[PBEsol+DMFT] MoS2 (R-3m, No. 166): Sommerfeld parameter γ = 3.228 mJ/(mol K²)
[DFT-r2SCAN] Mg5In2Sn (Immm): formation energy relative to the convex hull = 59 meV per atom, E_coh = 2.20 eV per atom, DOS at E_F = 0.36 per eV per atom, unrenormalised electronic heat capacity coefficient = 6.72 mJ/(mol K²), calculated density = 4.33 g/cm3, E_form (SOC) = -0.122 eV per atom
[DFT-r2SCAN] Ga2Pd3Mg2 (C2/m, No. 12): formation energy relative to the convex hull = 71 meV per atom, E_coh = 3.65 eV per atom, DOS at E_F = 0.28 per eV per atom, unrenormalised electronic heat capacity coefficient = 4.62 mJ/(mol K²), calculated density = 7.66 g/cm3
[DFT-r2SCAN] Al5AuTi6 (P2/m, No. 10): formation energy relative to the convex hull = 0.0 meV per atom, E_coh = 4.60 eV per atom, DOS at E_F = 0.55 per eV per atom, unrenormalised electronic heat capacity coefficient = 15.7 mJ/(mol K²), calculated density = 5.28 g/cm3, E_form (SOC) = -0.487 eV per atom
[DFT-r2SCAN] CuAl with platinum occupying 1 out of 10 copper sites and zinc occupying 5 out of 10 aluminum sites: reaction volume change ΔV/V_0 (elements → compound) = 1.70 %, ΔH_f = -0.2523 eV/atom, formation energy relative to competing phases = 0.0457 eV/atom
[DFT-r2SCAN] TiTa14W (Cmmm): formation energy relative to the convex hull = 21 meV per atom, E_coh = 7.75 eV per atom, DOS at E_F = 1.21 per eV per atom, unrenormalised electronic heat capacity coefficient = 45.6 mJ/(mol K²), calculated density = 16.1 g/cm3, E_form (SOC) = -0.003 eV per atom
[PBEsol+DMFT] Ti3Cu4 (I4/mmm): Sommerfeld parameter γ = 16.030 mJ/(mol K²)
[DFT-r2SCAN] Al6Ag (P-1, No. 2): formation energy relative to the convex hull = 52 meV per atom, E_coh = 3.45 eV per atom, DOS at E_F = 0.36 per eV per atom, unrenormalised electronic heat capacity coefficient = 5.95 mJ/(mol K²), calculated density = 3.94 g/cm3
[DFT-r2SCAN] La2GeO7C (P-1, No. 2): heat capacity at constant volume (50 K) = 37 J/(mol K), heat capacity at constant volume (100 K) = 96 J/(mol K), heat capacity at constant volume (200 K) = 161 J/(mol K), heat capacity at constant volume (298 K) = 196 J/(mol K), heat capacity at constant volume (600 K) = 242 J/(mol K), heat capacity at constant volume (1000 K) = 261 J/(mol K)
[r²SCAN+U] Fe3La2SrO9 (P2_1/c, No. 14): formation energy relative to the convex hull = 7 meV per atom, DOS at E_F = 0.11 per eV per atom, unrenormalised electronic heat capacity coefficient = 3.8 mJ/(mol K²), calculated density = 6.28 g/cm3
[DFT-r2SCAN] GaZnAg2S4 (I-4, No. 82): formation energy relative to the convex hull = 68 meV per atom, E_coh = 3.25 eV per atom, DOS at E_F = 0.70 per eV per atom, unrenormalised electronic heat capacity coefficient = 13.20 mJ/(mol K²), calculated density = 4.67 g/cm3
[DFT-r2SCAN] Hg3PdCs (Pm-3m, No. 221): formation energy relative to the convex hull = 0.0 meV per atom, E_coh = 1.55 eV per atom, DOS at E_F = 0.36 per eV per atom, unrenormalised electronic heat capacity coefficient = 4.20 mJ/(mol K²), calculated density = 8.94 g/cm3, E_form (SOC) = -0.334 eV per atom